With r2SCAN+rVV10, we obtain for TlDyS<sub>2</sub> (space group R-3m) a highest phonon frequency ω<sub>max</sub> of 291 cm^-1, a highest longitudinal-optic mode frequency at the Brillouin zone centre of 291 cm^-1, a first moment of the normalized phonon density of states of 146 cm^-1, a Debye characteristic temperature from the first moment of the phonon spectrum of 281 K, a largest phonon band gap of 36 cm^-1 and a zero-point energy (ZPE) of 27.2 meV atom⁻¹.
With DFT (PBEsol), we obtain for CsHgGaF6 (space group P312) (+4.5% shear strain between [11-20] and [1-100]) a calculated lowest direct band-gap energy E<sub>dir</sub> of 3.251 eV.
With r2SCAN+rVV10, we obtain for CdZnTe2 (space group I-42d) a distance between the nearest zinc and tellurium atoms of 2.64 angstrom and a distance between the nearest cadmium and tellurium atoms of 2.82 angstrom.
Calculations on Sr<sub>2</sub>Pt<sub>2</sub>Sn<sub>3</sub> (space group C2/m) with r2SCAN meta-GGA yield a Drude plasma frequency of 3.92 eV, an rms Fermi velocity ⟨v_F²⟩^(1/2) of 5.55 ×10⁵ m/s, a bulk resistivity × electron mean free path of 19.5 ×10⁻¹⁶ Ω m², a lowest Drude plasma frequency of 3.30 eV, a highest plasma frequency ω<sub>p</sub> in any direction of 4.41 eV and a ρλ product along the best axis of 15.6 ×10⁻¹⁶ Ω m².
With r2SCAN meta-GGA, we obtain for BaSr2TeO6 (space group P21/c) an electric field gradient (EFG) V<sub>zz</sub> at barium nuclei of -13.8 ×10²¹ V/m², an EFG asymmetry parameter η at the Ba site of 0.35, a size of the Ba NMR quadrupolar coupling C<sub>Q</sub> of 78.5 MHz, a maximum barium nuclear quadrupole resonance (NQR) frequency of 40.0 MHz, an electric field gradient (EFG) V<sub>zz</sub> at strontium nuclei of -6.42 ×10²¹ V/m² and an EFG asymmetry parameter η at the Sr site of 0.89.
Calculations on PaI3Cl (space group C2/m) with r2SCAN+rVV10 yield a conduction-band effective mass of 21.00 m_0.
With r2SCAN meta-GGA, we obtain for CeZnGeO (space group P4/nmm) an electric field gradient (EFG) V<sub>zz</sub> at zinc nuclei of -0.67 ×10²¹ V/m², an EFG asymmetry parameter η at the Zn site of 0.00, a size of the Zn NMR quadrupolar coupling C<sub>Q</sub> of 1.98 MHz, a maximum zinc nuclear quadrupole resonance (NQR) frequency of 0.594 MHz, an electric field gradient (EFG) V<sub>zz</sub> at germanium nuclei of -2.29 ×10²¹ V/m² and an EFG asymmetry parameter η at the Ge site of 0.00.
Calculations on the HgBeSe<sub>2</sub> (101) surface (space group I-42d) (terminated by a half layer of Se over Hg) with r2SCAN meta-GGA yield a displacement of surface selenium atoms away from the middle of the slab of 0.06 angstrom.
Calculations on BaSrAgZn (space group Amm2) with r2SCAN meta-GGA yield a C44 of 9.6 GPa, a C55 of 10.7 GPa and a C66 of 8.5 GPa.
When ZnO (P63mc) is measured, the bulk modulus is 142.6 GPa (wurtzite). With AM05, we obtain for wurtzite ZnO (space group P63mc) a bulk modulus B<sub>0</sub> of 140 GPa.
With HSE06 hybrid DFT, we obtain for Pt<sub>3</sub>PdGe<sub>4</sub> (space group Pm) a mean atomic volume of 16.2 Å³ per atom.
Calculations on Y6Rh2Sn (space group Immm) with r2SCAN meta-GGA yield a ΔH<sub>f</sub> of -0.68 eV atom⁻¹.
Calculations on electron carriers in BaAg<sub>2</sub>SnSe<sub>2</sub>S<sub>2</sub> (space group C2) with r2SCAN + spin-orbit coupling (remark: The undoped crystal's own electrons and holes change the coefficient by 10 μV/K or more up to 10¹⁸ per cm³ at 900 K, and the second set's often at heavier doping and lower temperature too. Those values hang on the gap, and on giving electrons and holes the same relaxation time. r2SCAN usually makes a gap too narrow. HSE06 gives these bands a gap of 1.10 eV) yield a S at carrier concentration 1e+18 cm⁻³ and T = 900 K of -258 μV/K, a S at carrier concentration 1e+19 cm⁻³ and T = 900 K of -304 μV/K, a S at carrier concentration 1e+20 cm⁻³ and T = 900 K of -147 μV/K and a S at carrier concentration 1e+21 cm⁻³ and T = 900 K of -73 μV/K.
With r2SCAN meta-GGA, we obtain for Mo replacing Pt in L12 PtCu<sub>3</sub> (sublattice concentration 1/8) a DOS near E<sub>F</sub> (about ±0.4 eV) of 0.500 states/eV per atom.
With HSE06 + spin-orbit coupling, we obtain for GaSb/In<sub>0.125</sub>Al<sub>0.1875</sub>Ga<sub>0.6875</sub>Sb on GaSb(001) a conduction-band edge of In<sub>0.125</sub>Al<sub>0.1875</sub>Ga<sub>0.6875</sub>Sb above that of GaSb of 0.093 eV, a valence-band edge of GaSb above that of In<sub>0.125</sub>Al<sub>0.1875</sub>Ga<sub>0.6875</sub>Sb of 0.035 eV, a calculated band gap E<sub>g</sub> of GaSb of 0.589 eV and a calculated band gap E<sub>g</sub> of In<sub>0.125</sub>Al<sub>0.1875</sub>Ga<sub>0.6875</sub>Sb of 0.717 eV.
With r2SCAN+rVV10, we obtain for amorphous Ge11Se89 (remark: a learned potential made the glass) a density d of 4.19 g/cm3.